Calculated properties

Ti4NiPt3Ge4 [P-43m] / DFT-HSE06 (remark: doubtful: it includes the strain energy of another functional's geometry) / mixing energy relative to TiPtGe and TiNiGe in the F-43m structure 16.75 meV atom⁻¹